Simulation summary

L10 PdZn (P4/mmm, #123) by r2SCAN => ρ(300 K) 3.9 μΩ-cm
ScAuAg (I4mm, #107) by PET-MAD-S 1.6 (machine-learned potential) => incompressibility 102 GPa
Sc3AuO6 (P-1), (100) surface, 12.7 Å film by HSE06 => theoretical Eg 3.68 eV
glassy Hf0.65Nb0.35O2.17 by r2SCAN+rVV10 (remark: a learned potential made the glass; this method failed its lab check; its conductivities tend to be low) => Allen–Feldman thermal conductivity κAF at T = 100 K 0.401 W/(m K), Allen–Feldman thermal conductivity κAF at T = 150 K 0.560 W/(m K), Allen–Feldman thermal conductivity κAF at T = 200 K 0.683 W/(m K), Allen–Feldman thermal conductivity κAF at T = 250 K 0.773 W/(m K), Allen–Feldman thermal conductivity κAF at T = 400 K 0.924 W/(m K), Allen–Feldman thermal conductivity κAF at T = 500 K 0.972 W/(m K)
Ag2MgGeS4 (Pmn21, #31) by r2SCAN => max. EO coefficient rij 2.79 pm/V, maximum electro-optic figure of merit n³r 38.9 pm/V, largest n³r divided by the dielectric constant along the field 4.78 pm/V
LaNiRhGaSb (P4/nmm, #129) by r2SCAN => incompressibility 118 GPa
CoNi2, thin film exposing the (001) face, parent-cubic {111} orientation, with a thickness of about 12 Å by HSE06 => theoretical Eg 0.00 eV
TaRh2Al (P4/mmm), -3% uniaxial strain along [110] by LAK => density of states within about 0.2 eV of the Fermi energy 0.444 states/eV per atom, average vF 6.539 10⁵ m/s
CrTa4NbB6 (P2/m, #10) by r2SCAN => avg. NN distance at the B site (6 neighbors) 2.263 angstrom
Cs3TlU2Se6 (C2/m) by HSE06 => theoretical Eg 1.71 eV
MnSb3C8N8H20F24 (P1, #1) by HSE06 => theoretical Eg 1.76 eV
TlDyTe2 (R-3m, #166), free holes by HSE06 => thermoelectric power (TEP) at 600 K with doping of 1e+18 per cubic centimetre 381 μV/K, thermoelectric power (TEP) at 600 K with doping of 1e+19 per cubic centimetre 194 μV/K, thermoelectric power (TEP) at 600 K with doping of 1e+20 per cubic centimetre 66 μV/K
CaPtIrO6 (P-31c, #163) by r2SCAN => highest spin moment in any atom-centred sphere 1.01 μ_B
Hf3C2F (P-3m1, #164) by r2SCAN => min. optical phonon freq. at Γ (imag. as negative) 45.18 1/cm
Rb3NpF7 (Cm) by r2SCAN => theoretical Eg 1.95 eV
Ti2AlN (P63/mmc, #194), Nb-on-Ti substitution, substituted fraction x = 1/16 by r2SCAN => a-axis length 2.979 angstrom, lattice constant c 13.67 angstrom, average nearest-neighbor distance at the 3-coordinate dopant site 2.156 angstrom, change in average atomic volume 0.446 %
Ca2BiScO6 (P21/c, #14), Bi_Sc + Sc_Bi antisite pair, charge: 0 by r2SCAN => close anti-site pair energy 0.99 eV
Mn2MoO6 (Pbcn, #60) by r2SCAN => shear modulus 58 GPa, Young's modulus E 152 GPa
cubic spinel Ge3N4, S-on-N substitution by r2SCAN with HSE06 band edges (remark: further charges may be stable) => emission FWHM at 300 K for hole capture in charge state -1 0.56 eV
lead(001) on V-terminated 211 MAX-type vanadium aluminum carbide (0001) by r2SCAN+rVV10 => work of interfacial separation per unit area 2.59 J/m2, W_adh (upper limit 2 × metal surface energy) 0.93 J/m2, contact angle θ 0 deg, equilibrium interfacial distance d0 2.35 angstrom
Ti3TaCoAl5 (P4mm) by HSE06 => density of states within about 0.2 eV of the Fermi energy 0.522 states/eV per atom
Mg5O3 (I4/mmm, #139) by r2SCAN => volume 12.3 Å³/atom
KCO2H (Cmcm, #63), (100) face, 8.8-Å-thick slab by PBEsol => surface electron affinity χ 2.52 eV
RbC2N3 (P21/c, #14) by r2SCAN shifted to the HSE06 gap => index of refraction at 15° to the a-axis for a wavelength of 589 nm 1.47, real part of the refractive index for E ∥ b at 589 nm 1.77, principal refractive index at 589 nm (axis inclined 23° to c) 2.03